Simulation summary

tetragonal CdZn3(CN2)4 (space group I-42m) | an optimally tuned hybrid (PBE-based) | optimally tuned short-range exact-exchange fraction 30.7 % | spatial spread of the Wannier orbital on which the hybrid functional is tuned 1.18 Å²